brown phase BaNd2CuO5 by DFT (r2SCAN) (remark: 4f moments left out; the magnetic order is undecided) => total spin moment 1.00 μB/formula unit
Y2HgO4 (C2/m) by r2SCANh => net moment per formula unit 0.00 μB